DFT results

| formula | symmetry | method | result |
|---|---|---|---|
| SrYPd2Al4 | Amm2, No. 38 | r2SCAN meta-GGA | unscreened Drude ħω_p 3.96 eV; minimum principal-axis bare plasma energy ħω_p,min 3.50 eV; first (lowest) plasmon energy 13.59 eV; Q_LSP (−ε′/ε″) at 633 nm 0.06; solar absorptance αs (opaque) 42 %; T_lum (film thickness 10 nm) 29 % |
| LiRhPtGa | F-43m | r2SCAN meta-GGA | unscreened Drude ħω_p 6.45 eV; first (lowest) plasmon energy 19.68 eV; Q_LSP (−ε′/ε″) at 633 nm 0.20; solar absorptance αs (opaque) 38 %; T_lum (film thickness 10 nm) 25 %; mean imaginary part of the interband dielectric function from 800 to 2500 nm 18 |
| LaRh3Ge2 | Imma, No. 74 | r2SCAN meta-GGA | unscreened Drude ħω_p 2.45 eV; minimum principal-axis bare plasma energy ħω_p,min 1.81 eV; first (lowest) plasmon energy 14.44 eV; solar absorptance αs (opaque) 46 %; T_lum (film thickness 10 nm) 25 %; hyperbolic bandwidth 0.00 eV |
| Y4Mg3Rh2 | P2/m, No. 10 | r2SCAN meta-GGA | unscreened Drude ħω_p 3.14 eV; minimum principal-axis bare plasma energy ħω_p,min 2.84 eV; first (lowest) plasmon energy 12.05 eV; Q_LSP (−ε′/ε″) at 633 nm 0.34; solar absorptance αs (opaque) 40 %; T_lum (film thickness 10 nm) 31 % |